Computed values

## MgNiSi2O6 (space group C2/c)
r2SCAN+U results
energy above hull (E_hull): 14 meV/atom
crystal density: 3.89 g/cc